When CdHg2In3Sb3Se3 (Cm) is calculated with LDA (remark: doubtful: it includes the strain energy of another functional's geometry), the ΔEf is -0.18 eV/atom.